[PBEsol] lithium oxide (LiO₈) (space group Cm), at 1.5 GPa: lowest zone-center optical phonon frequency (negative if imaginary) = -37.70 1/cm
[PET-MAD-S 1.6 (machine-learned potential)] AlB2P3 (space group P3m1), on the lattice of AlB2As3: lowest zone-center optical phonon frequency (negative if imaginary) = 136.0 1/cm
[PBEsol] Zr₂TiPt intermetallic (space group P4/mmm): lowest zone-center optical phonon frequency (negative if imaginary) = 113.4 1/cm
[HSE06] Au2HgGeS2Te2 (space group Fmm2): lowest zone-center optical phonon frequency (negative if imaginary) = -26.33 1/cm
[MACE-MPA-0 (machine-learned potential)] lanthanum yttrium oxide (La₃YO) (space group Pm3̄m), at 2 GPa: lowest zone-center optical phonon frequency (negative if imaginary) = 58.95 1/cm
[HISS] palladium silicide (space group Fm3̄m): lowest zone-center optical phonon frequency (negative if imaginary) = 182.6 1/cm
[LDA] zinc niobium fluoride (ZnNbF₆) (space group P312): lowest zone-center optical phonon frequency (negative if imaginary) = 103.8 1/cm
[PET-OMat-S (machine-learned potential)] CoPd intermetallic (space group P4/mmm): lowest zone-center optical phonon frequency (negative if imaginary) = 157.5 1/cm
[PBEsol] rubidium potassium mercury telluride (RbKHgTe) (space group F4̄3m): lowest zone-center optical phonon frequency (negative if imaginary) = 36.32 1/cm, mean clamped-ion dielectric constant = 6.803, isotropically averaged refractive index n(λ → ∞) = 2.608, Δn (n_e − n_o) = 0.000
[PBEsol] γ-germanium(IV) nitride (space group Fd3̄m): lowest zone-center optical phonon frequency (negative if imaginary) = 149.0 1/cm
[PET-OMAD-S+D3(BJ) (machine-learned potential)] GaIn₃SSeTe₂ (space group Cm), +6.75% shear strain between [001] and [010]: lowest zone-center optical phonon frequency (negative if imaginary) = 29.55 1/cm
[PBEsol] ZnGa2SeSTe2 (space group P1), -3% biaxial strain in the (100) plane: lowest zone-center optical phonon frequency (negative if imaginary) = 64.77 1/cm